Calculated properties

Q: What does HSE give for CaBiO2I [No. 63]?
A: The static permittivity is 16.9.

Task: estimate the r²SCAN result for Ba2BiF [P21/c].
Answer: energy of formation -2.25 eV/atom

Q: What does GGA-PBEsol give for zinc-blende ZnS [F-43m] (+1.2% biaxial strain in the (001) plane)?
A: The bulk modulus is 77 GPa.
Experiment gives unstrained ZnS (cubic, F-43m) a bulk modulus of 77.1 GPa.

Task: estimate the r2SCAN+U result for Li3Fe5VF18 [No. 150].
Answer: energy of formation -2.79 eV/atom

Q: What does HSE give for NiCrF6 [Pn-3]?
A: The largest atomic moment is 1.77 μB, the magnetisation is 0.45 T and the lead of parallel spins over the best other order is 5 meV per magnetic atom.

Q: What does r2SCAN+rVV10 give for UPSe [No. 129]?
A: The density is 8.98 g/cm³, the energy above competing phases is -49 meV/atom, the cohesive energy is 5.38 eV/atom and the states at Fermi level is 0.63 per eV per atom.

Task: estimate the GGA-PBEsol result for LiHf2Os3Si3 [No. 38].
Answer: density 12.82 g/cm³ and states at Fermi level 0.21 per eV per atom

Q: What does r²SCAN give for Co2Ni2Be3Si3 [P-3m1]?
A: The net moment is 0.00 μB/atom.

Q: What does r2SCAN+rVV10 give for AsOBr [No. 5]?
A: The energy of formation is -0.93 eV/atom.

Q: What does GW (G0W0 from PBE) give for zinc-blende ZnSe [F-43m]?
A: The calculated band gap is 2.14 eV.
As measured, it has a band gap of 2.58 eV (298 K, direct).

Task: estimate the rev-vdW-DF2 result for Ru2Ir [No. 164].
Answer: resistivity times mean free path, ρλ (in the basal plane) 3.759 10⁻¹⁶ Ω m² and resistivity times mean free path, ρλ (along c) 5.971 10⁻¹⁶ Ω m²

Task: estimate the r2SCAN+U result for PbAc2MnO6 [Fm-3m].
Answer: density 9.30 g/cm³ and states at Fermi level 0.051 per eV per atom